DFT results

Q: What does r2SCAN+U give for orthorhombic Fe2CaO4 in Cmcm (calculated at 300 K)?
A: The lattice thermal conductivity κ_L of an individual 100 nm crystallite along the a axis is 5.9 W m⁻¹ K⁻¹, the intragrain lattice thermal conductivity along b for a grain size of 100 nm is 4.1 W m⁻¹ K⁻¹ and the c-axis lattice thermal conductivity of a single 100 nm grain is 4.0 W m⁻¹ K⁻¹.

Task: estimate the r2SCAN+U result for CaMnO3 in Pnma (at 600 K).
Answer: lattice thermal conductivity κ_L of an individual 100 nm crystallite along the a axis 3.9 W m⁻¹ K⁻¹, intragrain lattice thermal conductivity along b for a grain size of 100 nm 3.9 W m⁻¹ K⁻¹ and c-axis lattice thermal conductivity of a single 100 nm grain 3.7 W m⁻¹ K⁻¹